Na3MgAs (space group P4/nmm) by DFT (r2SCAN) => volume of the unit cell (10 atoms) 291.6 Å³
CuGe3P4 (space group Pmn2_1) by DFT (r2SCAN) => volume of the unit cell 312.0 Å³, number of atoms in the cell 16
Nb6IrRh (space group Pm-3) by PET-OMAD-S (machine-learned potential) => volume of the unit cell (8 atoms) 133.6 Å³, volume per atom 16.70 Å³
Co2Cu5Al (space group R-3m) by MACE-MPA-0 (machine-learned potential) => volume of the unit cell (hexagonal axes, 24 atoms) 290.7 Å³, volume per atom 12.11 Å³
MnNi2Al (space group Fm-3m) by vdW-DF2 => volume of the unit cell 204.5 Å³, number of atoms in the cell 16
calcium titanium oxide (space group R3m) by PBEsol+U => volume of the unit cell (hexagonal axes, Z = 3) 173.2 Å³
Ta2WCo9 (space group R3m) by EAM (force field) => volume of the unit cell (hexagonal axes) 440.0 Å³, number of formula units Z 3, volume per atom 12.22 Å³
Li3In2Se4F (space group I-4m2) by DFT (r2SCAN) => volume of the unit cell (Z = 2) 443.0 Å³
sodium antimonite (space group C2/c) by hybrid DFT (HSE06) => volume of the unit cell 262.4 Å³, number of atoms in the cell 16
BaTb2O4 (space group C2/m) by DFT (r2SCAN) => volume of the unit cell (140 atoms) 2227 Å³
MnAuCoGe (space group F-43m) by DFT (PBEsol) => volume of the unit cell (Z = 4) 222.5 Å³
CsCu2Cl3 (space group Cmcm) by DFT (PBE) => volume of the unit cell (Z = 4) 686.5 Å³
AlBNSb (space group R3m) by PET-OMAD-S (machine-learned potential) => volume of the unit cell (hexagonal axes, Z = 3) 172.6 Å³
V4CN (space group C2/m) by DFT (r2SCAN) => volume of the unit cell (Z = 2) 127.0 Å³
MgMo5Te8 (space group F-43m) by hybrid DFT (HSE06) => volume of the unit cell 1472 Å³, number of atoms in the cell 56
EuVO3 (space group Pm-3m) by DFT (PBE) => volume of the unit cell 57.15 Å³, number of formula units Z 1